Computed values

With r²SCAN+rVV10, we obtain for CsSbSe2 [P21/c] a unit cell volume (Z = 4) of 562.7 Å³.